Computed values

r2SCAN meta-GGA predicts that Sc2FeIrGa4 (space group Amm2) has a resistivity times mean free path along worst axis of 52.8 ×10⁻¹⁶ Ω m².
r2SCAN meta-GGA gives Sc6Ge2PSe3 (space group C2/m) a resistivity times mean free path along worst axis of 40.2 ×10⁻¹⁶ Ω m².
r2SCAN meta-GGA predicts that Ag2Au3F6 (space group R-3c) has a resistivity times mean free path along worst axis of 39.2 ×10⁻¹⁶ Ω m².
r2SCAN meta-GGA gives Y3PdAl3Si2 (space group P-62m) a resistivity times mean free path along worst axis of 31.6 ×10⁻¹⁶ Ω m².
r2SCAN meta-GGA predicts that Y2Ga3Al3 (space group R-3m) has a resistivity times mean free path along worst axis of 27.6 ×10⁻¹⁶ Ω m².
r²SCAN+rVV10 predicts that Sr3YTe4 (space group Cmmm) has a resistivity times mean free path along worst axis of 40.7 ×10⁻¹⁶ Ω m².
r2SCAN meta-GGA predicts that Y4Rh2CuGa (space group P4/mmm) has a resistivity times mean free path along worst axis of 13.1 ×10⁻¹⁶ Ω m².
r2SCAN meta-GGA predicts that Sr2Ag3Ga (space group Pmm2) has a resistivity times mean free path along worst axis of 18.1 ×10⁻¹⁶ Ω m².
r2SCAN meta-GGA gives NbNi2Rh6 (space group C2/m) a resistivity times mean free path along worst axis of 11.3 ×10⁻¹⁶ Ω m² and a spin polarisation of current of -4 %.
r2SCAN meta-GGA gives Hf4FeCo2 (space group R-3m) a resistivity times mean free path along worst axis of 21.0 ×10⁻¹⁶ Ω m².
r2SCAN meta-GGA gives cerium disilicide (space group I4_1/amd) a resistivity times mean free path along worst axis of 13.7 ×10⁻¹⁶ Ω m² and a spin polarisation of current of -35 %.
r2SCAN meta-GGA gives SrCu4Ge2 (space group Cmmm) a resistivity times mean free path along worst axis of 13.1 ×10⁻¹⁶ Ω m².
r2SCAN meta-GGA gives Fe2NiGa (space group I4/mmm) a resistivity times mean free path along worst axis of 8.07 ×10⁻¹⁶ Ω m² and a spin polarisation of current of 60 %.
r2SCAN meta-GGA gives La2Cu5Ga (space group Cmcm) a resistivity times mean free path along worst axis of 25.8 ×10⁻¹⁶ Ω m².
r2SCAN meta-GGA gives La5Pt2Bi (space group I4/mcm) a resistivity times mean free path along worst axis of 40.1 ×10⁻¹⁶ Ω m² and a spin polarisation of current of 11 %.
r2SCAN meta-GGA predicts that BaLaAu3 (space group Cmcm) has a resistivity times mean free path along worst axis of 40.3 ×10⁻¹⁶ Ω m².